r²SCAN run on La4NiAu (space group P21/m) finished: net moment = 0.00 μB per formula unit
LDA run on PuOs2 (space group P63/mmc) finished: net moment = 4.34 μB per formula unit
r2SCAN+rVV10 run on trigonal SnTeS4 (space group P-3m1, #164) finished: net moment = 0.00 μB per formula unit
r²SCAN run on Ca3Mn2O7 (space group I4/mmm) finished: net moment = 0.00 μB per formula unit